First-principles data

We ran PBE+U on monoclinic Ba3Ti4Cr2O15 (C2, #5) (remark: another spin order may be lower) and found that its net magnetic moment is 4.01 μB/formula unit.